| Compound | Symmetry | Method | Magnetisation μ$_{0M}$ [T] | Spin polarisation P(E$_F$) [%] |
|---|---|---|---|---|
| Ta2MoCo | Fm-3m | r2SCAN | 0.19 | 57 |